Simulation summary

With PBEsol+DMFT, we obtain for LaNiGa3 (#107) a largest lasting moment of a d shell in the paramagnet of 0.027 μB, a largest instantaneous moment of a d shell of 0.984 μB and a mass enhancement of the quasiparticles of 1.091.
With PBEsol+DMFT, we obtain for CrCu2 (#139) (on the lattice of CrAu2) a largest lasting moment of a d shell in the paramagnet of 4.514 μB and a largest instantaneous moment of a d shell of 4.574 μB.
With PBEsol+DMFT, we obtain for a freestanding sheet of MnNb2S6 (#12) (2 layers) (remark: not the ground state) a largest lasting moment of a d shell in the paramagnet of 3.200 μB and a largest instantaneous moment of a d shell of 3.413 μB.
With PBEsol+DMFT, we obtain for Pd3Se2 (#155) a largest lasting moment of a d shell in the paramagnet of 0.037 μB, a largest instantaneous moment of a d shell of 0.825 μB and a mass enhancement of the quasiparticles of 1.078.
With PBEsol+DMFT, we obtain for the V2CrB6 (10-10) surface (#191) (4.4 Å film) a largest lasting moment of a d shell in the paramagnet of 0.238 μB, a largest instantaneous moment of a d shell of 1.894 μB and a mass enhancement of the quasiparticles of 1.218.
Calculations on TaRu2Al5 (#139) (at 6 GPa) with PBEsol+DMFT yield a largest lasting moment of a d shell in the paramagnet of 0.090 μB, a largest instantaneous moment of a d shell of 1.350 μB and a mass enhancement of the quasiparticles of 1.066.
With PBEsol+DMFT, we obtain for Re2CoAl3 (#123) a largest lasting moment of a d shell in the paramagnet of 0.170 μB, a largest instantaneous moment of a d shell of 1.350 μB and a mass enhancement of the quasiparticles of 1.094.
With PBEsol+DMFT, we obtain for the Ni4Zn (100) surface (#87) (8.3 Å film) a largest lasting moment of a d shell in the paramagnet of 0.650 μB, a largest instantaneous moment of a d shell of 1.019 μB and a mass enhancement of the quasiparticles of 2.713.
With PBEsol+DMFT, we obtain for V2TiMoS8 (Pmm2) a largest lasting moment of a d shell in the paramagnet of 0.663 μB, a largest instantaneous moment of a d shell of 1.831 μB and a mass enhancement of the quasiparticles of 1.489.
With PBEsol+DMFT, we obtain for VNi2Zn (#123) a largest lasting moment of a d shell in the paramagnet of 0.340 μB, a largest instantaneous moment of a d shell of 1.935 μB and a mass enhancement of the quasiparticles of 1.418.
Calculations on NiGe (#198) with PBEsol+DMFT yield a largest lasting moment of a d shell in the paramagnet of 0.037 μB, a largest instantaneous moment of a d shell of 0.974 μB and a mass enhancement of the quasiparticles of 1.188.
With PBEsol+DMFT, we obtain for Ti6Co5Cu (#71) a largest lasting moment of a d shell in the paramagnet of 0.455 μB, a largest instantaneous moment of a d shell of 1.637 μB and a mass enhancement of the quasiparticles of 1.522.
Calculations on Ti6Y2N (#164) (at 3 GPa) with PBEsol+DMFT yield a largest lasting moment of a d shell in the paramagnet of 0.176 μB, a largest instantaneous moment of a d shell of 1.635 μB and a mass enhancement of the quasiparticles of 1.217.
Calculations on SrRh4P3 (P4/mmm) with PBEsol+DMFT yield a largest lasting moment of a d shell in the paramagnet of 0.009 μB, a largest instantaneous moment of a d shell of 1.199 μB and a mass enhancement of the quasiparticles of 1.060.
With PBEsol+DMFT, we obtain for Ni2AuSn2 (P3m1) a largest lasting moment of a d shell in the paramagnet of 0.063 μB, a largest instantaneous moment of a d shell of 0.958 μB and a mass enhancement of the quasiparticles of 1.222.
Calculations on Co2Ir6Ni (Fmmm) (on the lattice of Co2Pt6Ni) with PBEsol+DMFT yield a largest lasting moment of a d shell in the paramagnet of 0.889 μB, a largest instantaneous moment of a d shell of 1.690 μB and a mass enhancement of the quasiparticles of 1.801.
Calculations on a sheet of AgCrP2S6 (P2/c) (2 layers) with PBEsol+DMFT (remark: not the ground state) yield a largest lasting moment of a d shell in the paramagnet of 3.144 μB and a largest instantaneous moment of a d shell of 3.350 μB.
Calculations on the inverse Heusler Fe2CoSi (110) surface (5.9 Å film) with PBEsol+DMFT yield a largest lasting moment of a d shell in the paramagnet of 2.496 μB and a largest instantaneous moment of a d shell of 2.722 μB.
Calculations on Mn3Sb (#63) (on the lattice of Mn3As) with PBEsol+DMFT yield a largest lasting moment of a d shell in the paramagnet of 3.266 μB and a largest instantaneous moment of a d shell of 3.457 μB.
With PBEsol+DMFT, we obtain for Ti2Cu3 (I4/mmm) a largest lasting moment of a d shell in the paramagnet of 0.383 μB, a largest instantaneous moment of a d shell of 1.703 μB and a mass enhancement of the quasiparticles of 1.374.
Calculations on RuBi2O6 (#12) (+0.8% biaxial strain in the (100) plane) with PBEsol+DMFT yield a largest lasting moment of a d shell in the paramagnet of 0.283 μB, a largest instantaneous moment of a d shell of 1.683 μB and a mass enhancement of the quasiparticles of 1.234.
With PBEsol+DMFT, we obtain for TiZnBi (I4/mmm) a largest lasting moment of a d shell in the paramagnet of 0.347 μB, a largest instantaneous moment of a d shell of 1.701 μB and a mass enhancement of the quasiparticles of 1.322.
With PBEsol+DMFT, we obtain for TiIrP (#189) a largest lasting moment of a d shell in the paramagnet of 0.161 μB, a largest instantaneous moment of a d shell of 1.611 μB and a mass enhancement of the quasiparticles of 1.111.
Calculations on Fe8Ag (#139) (-1.2% biaxial strain in the (001) plane) with PBEsol+DMFT yield a largest lasting moment of a d shell in the paramagnet of 1.905 μB and a largest instantaneous moment of a d shell of 2.411 μB.
With PBEsol+DMFT, we obtain for SrMn2Al9 (P6/mmm) a largest lasting moment of a d shell in the paramagnet of 1.081 μB, a largest instantaneous moment of a d shell of 2.088 μB and a mass enhancement of the quasiparticles of 2.136.
Calculations on Pt4NiAu (#123) with PBEsol+DMFT yield a largest lasting moment of a d shell in the paramagnet of 0.352 μB, a largest instantaneous moment of a d shell of 1.068 μB and a mass enhancement of the quasiparticles of 1.265.
Calculations on CrPO4F (#15) with PBEsol+DMFT yield a largest lasting moment of a d shell in the paramagnet of 2.010 μB and a largest instantaneous moment of a d shell of 2.315 μB.
With PBEsol+DMFT, we obtain for TiCo4Pt (#216) a largest lasting moment of a d shell in the paramagnet of 0.635 μB, a largest instantaneous moment of a d shell of 1.607 μB and a mass enhancement of the quasiparticles of 1.930.
With PBEsol+DMFT, we obtain for the MnAl2 (010) surface (#70) (7.9 Å film) a largest lasting moment of a d shell in the paramagnet of 2.750 μB and a largest instantaneous moment of a d shell of 3.056 μB.
Calculations on Nb3Mo (#12) with PBEsol+DMFT yield a largest lasting moment of a d shell in the paramagnet of 0.086 μB, a largest instantaneous moment of a d shell of 1.740 μB and a mass enhancement of the quasiparticles of 1.103.
With PBEsol+DMFT, we obtain for a Ru_Ni center in trirutile-type NiTa2O6 (1 in 4) a largest lasting moment of a d shell in the paramagnet of 1.868 μB and a largest instantaneous moment of a d shell of 1.909 μB.
With PBEsol+DMFT, we obtain for Cu3AgO4 (#69) a largest lasting moment of a d shell in the paramagnet of 0.711 μB and a largest instantaneous moment of a d shell of 0.908 μB.